{"compound": "SrCs2Ge2Se2S2", "space_group": "C2/m", "method": "DFT-r2SCAN", "unit-cell volume [Å³]": 567.2, "number of atoms in the cell": 18}
{"compound": "Ir3ThB2", "space_group": "P6/mmm", "method": "DFT-r2SCAN", "unit-cell volume (6 atoms) [Å³]": 83.64}